DFT results

UAgFrSe3 [Cmcm] by r2SCAN+rVV10 -> net spin moment 0.33 μB/atom
Zr4BaSi2 [P4/mmm] by r²SCAN -> net spin moment 0.00 μB/atom
Al3VZr2 [R-3m], uniaxial [0001] strain of +2.4% by HSE12s -> net spin moment 0.30 μB/atom
Ca16Sn15O46(CO2) [P-1] by r2SCANh -> net spin moment 0.00 μB/atom
Ag2MnCr2S6 [C2/m], (010) surface, 10.2 Å film by GGA-PBEsol -> net spin moment 0.82 μB/atom
NbCF [P4/mmm] by r²SCAN -> net spin moment 0.00 μB/atom
NaPt3O6 [Cmmm] by r²SCAN (remark: the magnetic order is undecided) -> net spin moment 0.06 μB/atom
RaFeRuO6 [P312] by r2SCAN+U -> net spin moment 0.00 μB/atom
FeLa2S4 [I-42d] by r2SCAN+rVV10 -> net spin moment 0.00 μB/atom
ZrMnBa2Te5 [Cmc21] by r2SCAN+rVV10 -> net spin moment 0.00 μB/atom
CoFe4Zr5 [P4/mmm] by r²SCAN -> net spin moment 0.00 μB/atom
MnBa2B2O6 [C2/m], ferromagnetic by r2SCAN+SOC -> net spin moment 0.45 μB/atom
Ag4Y3Gd [P4/mmm] by r²SCAN -> net spin moment 0.00 μB/atom
NbAu2 [P6/mmm] by r²SCAN -> net spin moment 0.00 μB/atom
CoMgLa2 [P4/mmm] by r²SCAN -> net spin moment 0.26 μB/atom
V3MoRh6 [P21/m] by r²SCAN -> net spin moment 0.00 μB/atom